Simulation summary

| Formula | Space group | System | Functional | Remark | Result |
|---|---|---|---|---|---|
| Pmn2_1 TaIrTe4 (001)/Pmmn Cu3Sn (021) interface | - | - | r²SCAN+rVV10 | - | interfacial work of separation 0.66 J/m²; shortest film–substrate distance 2.56 Å; CPD 0.11 eV |
| CrTa2Te6 | P-1 | - | r²SCAN+rVV10 | - | single-layer work function Φ 4.75 eV; net magnetisation M of the isolated layer 0.55 μB per formula unit; monolayer thickness t (top to bottom atomic plane) 3.82 Å; layer strain upon isolation from the bulk 0.0 %; layer-to-layer distance in the crystal 6.94 Å; min. interlayer contact length 3.91 Å |
| LaDyO2Cl2 | P4mm | - | r²SCAN+rVV10 | - | bulk elastic modulus 86 GPa |
| orthorhombic GeLi2SSe2 | Imm2, no. 44 | - | PET-OMat-S (machine-learned potential) | - | formation enthalpy -0.79 eV per atom |
| triclinic Ag3Cu3P2S8 | P1, no. 1 | Cu self-interstitial, in the growth environment that most promotes this defect | r²SCAN with HSE06 band edges | further charges may be stable | E_form (EF at midgap) 1.62 eV |
| orthorhombic Ni2V | Cmcm, no. 63 | - | BLYP | - | net magnetization 0.17 μ_B/atom |
| LaMnO4 | P21/c | at 600 K | r²SCAN+U | - | frequency at 50% cumulative lattice thermal conductivity for 100 nm grains 55 1/cm; frequency at 90% cumulative lattice thermal conductivity for 100 nm grains 316 1/cm |
| tetragonal MgPd12Ti3 | P4/mmm, no. 123 | - | r2SCAN | - | λ at the reflectance dip 490 nm; dip reflectance 57 % |
| monoclinic ordered IrSn0.75Si0.25 | Pm, no. 6 | - | r2SCAN | - | second-order elastic constant C44 30.1 GPa; second-order elastic constant C55 88.4 GPa; second-order elastic constant C66 95.8 GPa; second-order elastic constant C15 0.5 GPa; second-order elastic constant C25 -5.9 GPa; second-order elastic constant C35 5.3 GPa |
| triclinic F2MgMn2O8P2 | P-1, no. 2 | - | r²SCAN+U | - | formation enthalpy -2.59 eV per atom |
| orthorhombic La5Pt2Sn | Fmmm, no. 69 | neutral vacancy on the La sublattice (site 1 of 3), calculated in a cell of 32 atoms | r2SCAN | - | average nearest-neighbor outward relaxation at the defect site -0.057 Å; maximum change in position of a host atom 0.219 Å |
| monoclinic C8H18N4O6 | P2_1/c, no. 14 | - | r²SCAN+rVV10 | - | energy above hull (E_hull) 127 meV per atom; E_coh 4.41 eV per atom; density 1.51 g/cm³ |